At the PBEsol+DMFT level, ordered Fe3Al0.5Ga0.5 [Amm2] shows a largest lasting moment of a d shell in the paramagnet of 1.436 μB, a largest instantaneous moment of a d shell of 2.166 μB and a mass enhancement of the quasiparticles of 3.642.

In the lab, CaNiSi2O6 (C2/c) shows a refractive index of 1.7742 (clinopyroxene, at 589 nm, greatest principal value). According to DFT-HSE06, CaNiSi2O6 clinopyroxene has an electronic permittivity of 3.03, a refractive index of 1.74, a birefringence of 0.037, a reflectance below the gap of 0.073 and an electronic polarisability of 10.5 Å³ per formula unit.